With DFT-r2SCAN, we obtain for monoclinic CaIn2F8 in C2/m an atomic volume of 14.2 Å3/atom. Calculations on hexagonal TaPtSi in P63mc with optB88-vdW yield an atomic volume of 15.8 Å3/atom. Calculations on SrCF in C2/m with DFT-r2SCAN yield an atomic volume of 17.7 Å3/atom. With SCAN, we obtain for cubic PtCu2 in Fm-3m an atomic volume of 15.4 Å3/atom.